tetragonal In2SnTe (No. 122) was studied in GGA-PBEsol, where its softest optical mode frequency at q = 0 (negative if unstable) equals 31.82 cm⁻¹, its lattice thermal conductivity (κ_xx + κ_yy + κ_zz)/3 at 300 K equals 3.717 W/m·K, its in-plane (⊥ c) lattice thermal conductivity at 300 K equals 3.822 W/m·K, its lattice contribution to the c-axis thermal conductivity at 300 K equals 3.506 W/m·K and its directionally averaged lattice thermal conductivity at 300 K without isotope scattering equals 3.745 W/m·K.

tetragonal KRb3Ag4Se4 (No. 107) was studied in r²SCAN, where its softest optical mode frequency at q = 0 (negative if unstable) equals 29.98 cm⁻¹.

Ca3Hf2O7 (I4/mmm) was studied in SevenNet-0 (machine-learned potential), where its softest optical mode frequency at q = 0 (negative if unstable) equals -135.8 cm⁻¹.

tetragonal SnSe3 (No. 123) was studied in r²SCAN (remark: doubtful), where its softest optical mode frequency at q = 0 (negative if unstable) equals 50.72 cm⁻¹.

tetragonal K3VO4 (No. 121) ((001) in-plane biaxial strain of +1%) was studied in GGA-PBEsol, where its softest optical mode frequency at q = 0 (negative if unstable) equals 69.12 cm⁻¹, its average high-frequency dielectric constant equals 2.613, its static refractive index n(0) averaged over directions equals 1.616 and its optical birefringence (extraordinary minus ordinary) equals -0.004.

hexagonal TaMoC2 (No. 174) was studied in GGA-PBEsol, where its softest optical mode frequency at q = 0 (negative if unstable) equals 100.6 cm⁻¹, its ab-plane electron-phonon resistivity at 300 K equals 74.75 uOhm cm, its ρ_ph(300 K) along c equals 80.65 uOhm cm, its electron-phonon coupling parameter equals 0.813 and its electronic mean free path at T = 300 K equals 2.727 nm.

rhombohedral Cd2Zn3Se3Te2 (No. 160) ((11-20) in-plane biaxial strain of +1%, no out-of-plane cell relaxation) was studied in Stillinger-Weber (force field), where its softest optical mode frequency at q = 0 (negative if unstable) equals 34.76 cm⁻¹.

Within LDA, In3GaSe2S2 (R3m) is found to have a softest optical mode frequency at q = 0 (negative if unstable) of 26.24 cm⁻¹.

cubic InFeIr2 (No. 225) was studied in GGA-PBEsol, where its softest optical mode frequency at q = 0 (negative if unstable) equals 124.8 cm⁻¹.

Within r²SCAN, NaCl2 (I4/mmm) is found to have a softest optical mode frequency at q = 0 (negative if unstable) of 28.09 cm⁻¹, an average high-frequency dielectric constant of 2.603, a static refractive index n(0) averaged over directions of 1.613 and an optical birefringence (extraordinary minus ordinary) of 0.433.

trigonal TaNbSi2C4 (No. 156) ((10-10) in-plane biaxial strain of -4.5%, no out-of-plane cell relaxation) was studied in GGA-PBEsol, where its softest optical mode frequency at q = 0 (negative if unstable) equals 46.02 cm⁻¹.

Ba2CoPO6 (Fm-3m) was studied in MACE-MPA-0 (machine-learned potential), where its softest optical mode frequency at q = 0 (negative if unstable) equals -124.0 cm⁻¹.